First-principles data

| Formula | Symmetry | Method | Result |
|---|---|---|---|
| ordered ZrS1.5Se0.5 | P3m1 | rev-vdW-DF2 | cell volume V 138.4 Å³; number of atoms in the cell 6; volume per atom 23.07 Å³ |
| CaAl12Si4O27 | P-3 | r²SCAN | cell volume V 389.8 Å³; number of formula units Z 1 |